DFT results

La2Au4Zn2AlGa (C222) by MACE-MPA-0 (machine-learned potential) → unit cell volume 428.8 Å³, number of formula units Z 2